Calculated properties

crystal  symmetry  method  result
rhombohedral ErNaO2  R-3m  PET-OMat-S (machine-learned potential)  unit-cell volume (hexagonal axes) 165.9 Å³; number of atoms in the cell 12
inverse perovskite AlYb3C  -  SevenNet-0 (machine-learned potential)  unit cell volume (5 atoms) 127.7 Å³; volume per atom 25.54 Å³
monoclinic ZrThScBaN4  P2/m  r²SCAN  unit-cell volume (Z = 2) 246.2 Å³
rhombohedral NiMgCl4  R-3m  r²SCAN+U  volume of the unit cell (hexagonal axes) 399.1 Å³; number of formula units Z 3
trigonal Ga3Au4Sb3  P3m1  HISS  unit-cell volume 219.0 Å³; number of atoms in the cell 10; volume per atom 21.90 Å³
orthorhombic Fe3Sr2O3S2  Pbam  r²SCAN  cell volume V (20 atoms) 297.4 Å³; volume per atom 14.87 Å³
orthorhombic HInO2  Pmn2_1  MACE-MPA-0 (machine-learned potential)  unit-cell volume 83.58 Å³; number of atoms in the cell 8
trigonal Nb2Hf2CN3  P-3m1  optB86b-vdW  conventional cell volume (Z = 1) 90.12 Å³; volume per atom 11.27 Å³
orthorhombic NiMo3W2  Pmmm  PET-OMat-S (machine-learned potential)  unit cell volume (6 atoms) 92.23 Å³
orthorhombic Al4Cu2NiRh  Imm2  PBEsol  unit cell volume (32 atoms) 405.3 Å³
rhombohedral Cr2AlFeO6  R3  HSE06  unit-cell volume (hexagonal axes) 283.2 Å³; number of atoms in the cell 30
cubic Mg3BeS4  P-43m  PBEsol  conventional cell volume 161.5 Å³; number of formula units Z 1